Simulation summary

Task: estimate the SCAN+rVV10 result for rutile-type IrO2.
Answer: cell volume V (Z = 2) 63.35 Å³

Q: What does LDA give for LiMgAgTe2 [I-4m2]?
A: The cell volume V is 262.9 Å³, the number of atoms in the cell is 10 and the volume per atom is 26.29 Å³.

Task: estimate the r²SCAN result for LiPd5Zn4 [P4/mmm].
Answer: cell volume V (Z = 1) 137.3 Å³

Task: estimate the GGA-PBEsol result for GaAlAs2 [P3m1].
Answer: cell volume V 91.29 Å³ and number of formula units Z 1

Q: What does r²SCAN give for Sc6As3TeSe2 [C2/m]?
A: The cell volume V is 512.2 Å³, the number of formula units Z is 2 and the volume per atom is 21.34 Å³.

Task: estimate the r²SCAN result for Ca2Ni2Si [C2/c].
Answer: cell volume V (20 atoms) 371.6 Å³

Q: What does PET-OMat-S (machine-learned potential) give for Hg3Zn3TeS2Se3 [P31m]?
A: The cell volume V (12 atoms) is 320.8 Å³.

Task: estimate the r2SCAN+rVV10 result for TaSbSe4 [C2/m].
Answer: cell volume V 307.1 Å³ and number of atoms in the cell 12

Task: estimate the PET-OMAD-S (machine-learned potential) result for Al4P3N [P-43m].
Answer: cell volume V 139.1 Å³ and number of atoms in the cell 8

Q: What does r2SCAN+rVV10 give for CaAl2Br8 [C2/c]?
A: The cell volume V (Z = 4) is 1420 Å³.

Q: What does CHGNet 0.3.0 (machine-learned potential) give for Cs2WOBr5 [I4mm]?
A: The cell volume V (18 atoms) is 674.6 Å³.

Task: estimate the GGA-PBEsol result for ZrHf2NbN4 [Cmmm].
Answer: cell volume V 180.0 Å³ and number of formula units Z 2

Task: estimate the r2SCANh result for MnCrO4 [Pca21].
Answer: cell volume V (24 atoms) 230.2 Å³

Task: estimate the GFN1-xTB (tight binding) result for GaAl3NAs3 [P3m1].
Answer: cell volume V 157.1 Å³ and number of atoms in the cell 8

Task: estimate the GGA-PBEsol result for ZnAl2SnBi4 [I-42m].
Answer: cell volume V 529.4 Å³ and number of formula units Z 2

Q: What does PET-MAD-S 1.6+D3(BJ) (machine-learned potential) give for SrIn2P2 [P63/mmc]?
A: The cell volume V (10 atoms) is 259.6 Å³ and the volume per atom is 25.96 Å³.

Task: estimate the Stillinger-Weber (force field) result for Cd4Te2SeS [P-42m].
Answer: cell volume V 239.5 Å³ and number of atoms in the cell 8

Task: estimate the PET-OMat-S (machine-learned potential) result for GeSi2 [P3m1].
Answer: cell volume V (Z = 2) 128.4 Å³

Q: What does r2SCAN0+SOC give for Na2CdSiSeTe3 [Cm]?
A: The cell volume V is 494.7 Å³ and the number of formula units Z is 2.

Task: estimate the PET-OMAD-S (machine-learned potential) result for ZrN [P63/mmc].
Answer: cell volume V (4 atoms) 46.93 Å³

Task: estimate the r²SCAN result for BiSb3Nb4O16 [P1].
Answer: cell volume V (Z = 1) 335.7 Å³

Task: estimate the r²SCAN result for HfZn2In [P4/mmm].
Answer: cell volume V 70.88 Å³ and number of formula units Z 1

Q: What does PET-MAD-S 1.6 (machine-learned potential) give for face-centered cubic K?
A: The cell volume V (4 atoms) is 306.8 Å³.

Task: estimate the PET-MAD-S 1.6 (machine-learned potential) result for HfPdIn2 [P4/mmm].
Answer: cell volume V 77.38 Å³ and number of formula units Z 1

Task: estimate the PET-OMat-S (machine-learned potential) result for GdRh2In [I4/mmm].
Answer: cell volume V 149.5 Å³ and number of atoms in the cell 8

Q: What does PET-OMAD-S (machine-learned potential) give for Sn2PbSi5 [Cmm2]?
A: The cell volume V (Z = 2) is 406.3 Å³.

Task: estimate the GGA-PBEsol result for Ca2BiNbO6 [C2/m].
Answer: cell volume V (20 atoms) 275.4 Å³

Task: estimate the Stillinger-Weber (force field) result for Hg4SSeTe2 [R3m].
Answer: cell volume V (hexagonal axes, 24 atoms) 718.0 Å³

Q: What does PET-OMat-S (machine-learned potential) give for Li2AlGaTe2Se2 [P1]?
A: The cell volume V is 433.4 Å³ and the number of formula units Z is 2.

Task: estimate the r²SCAN result for Hf3Ni2SiGe3 [Cm].
Answer: cell volume V (Z = 2) 282.0 Å³

Task: estimate the SevenNet-l3i5 (machine-learned potential) result for Hf2Rh2In [P4/mbm].
Answer: cell volume V (10 atoms) 187.3 Å³

Task: estimate the r2SCAN+rVV10 result for ZnBe3Te4 [P3m1].
Answer: cell volume V (Z = 3) 572.2 Å³